| Compound | Symmetry | System | Functional | Remark | Result |
|---|---|---|---|---|---|
| RhCuAl₆ | Fm-3m | - | PBEsol | - | atomic volume 15 Å³ per atom |
| Pb2BeSSe2 | Imm2 | - | TM | - | ΔEf -0.4 eV/atom |
| CuMg₃₀NiO₃₂ | P4/mmm | - | HSE06 | - | largest unsigned sphere-projected magnetic moment among nickel sites 1.71 μ_B; largest unsigned sphere-projected magnetic moment among copper sites 0.77 μ_B |
| Ca₂Pt₃AlGe₄ | P-4m2 | point defect Caᵢ⁰, 30-atom simulation cell | r²SCAN | - | DOS near EF (about ±0.4 eV) 0.332 states/eV per atom |
| SrCaYBiO₆ | P-1 | CB electrons | HSE06 with spin–orbit coupling | - | (S²σ/τ)_max at room temperature subject to abs(S) ≥ 100 μV/K 7.3 ×10¹⁰ W/(m K² s) |
| Ni3InGa2 | P6/mmm | - | r²SCAN | - | distance between the nearest nickel and gallium atoms 2.45 Å; distance between the nearest nickel and indium atoms 2.56 Å |
| Mg₈Sn₂Bi | C2/m | - | r²SCAN | - | number of electrons in occupied 6p states per Bi atom 4.6; centre of gravity of the occupied Bi 6p states with respect to the Fermi energy -3.19 eV |
| MgZnSn₂As₄ | I-4 | - | r2SCAN+rVV10 | - | elastic compliance sum S11 + S12 at 0 K 12.7 1/TPa; elastic compliance S13 at 0 K -6.88 1/TPa; elastic compliance S33 at 0 K 19.1 1/TPa |
| Y2TiMoO8 | I-4 | - | r²SCAN | - | ε(0) 17 |
| BaAg2S2 | I4/mmm | - | r²SCAN | - | elastic constant C11 106 GPa; elastic constant C12 35.2 GPa; elastic constant C13 40.1 GPa; elastic constant C33 97.3 GPa; elastic constant C44 16.6 GPa; elastic constant C66 24.3 GPa |
| MnFe₂Ni₄Ga | Amm2 | - | PBEsol | - | magnetic moment per atom 1.2 μ_B/atom |
| Cu2InGaSe4 | I-4 | - | r²SCAN | - | number of electrons in occupied 3d states per Cu atom 9.8; Cu 3d-band center vs. VBM (occupied states) -1.80 eV; number of electrons in occupied 5s states per In atom 1.1; In 5s-band center vs. VBM (occupied states) -6.66 eV; number of electrons in occupied 5p states per In atom 1.5; number of electrons in occupied 4s states per Ga atom 1.1 |
| YSb₂ | Cmce | - | r2SCAN+rVV10 | - | calculated band gap including spin-orbit coupling 0.00 eV |
| ScGeSbO₆ | P4₂nm | point defect Al(Ge) | r2SCAN with HSE06 band edges | further charges may be stable | zero-phonon energy for electron capture at a centre of charge 0 3.09 eV; reorganization energy for electron capture by the q = 0 defect 1.10 eV; mean phonon energy Eph for capture of an electron by the 0 charge state 62 meV; lower bound on the HR factor for electron capture at charge 0 17.7; classical barrier for nonradiative electron capture in the 0 charge state 0.90 eV; free-to-bound emission peak (radiative electron capture, initial q = 0) 1.99 eV |
| Y₃RhB₇ | Cmcm | - | r²SCAN | - | imaginary part of the dielectric constant due to interband transitions at 0.5 eV 32; imaginary part of the dielectric constant due to interband transitions at 0.75 eV 31; imaginary part of the dielectric constant due to interband transitions at 1 eV 22; imaginary part of the dielectric constant due to interband transitions at 1.25 eV 18; imaginary part of the dielectric constant due to interband transitions at 1.5 eV 11; imaginary part of the dielectric constant due to interband transitions at 2 eV 13 |
| Y2FeGaC | P4/mmm | - | r2SCAN with spin–orbit coupling | - | orbital moment per Fe atom (M ∥ c) 0.058 μ_B |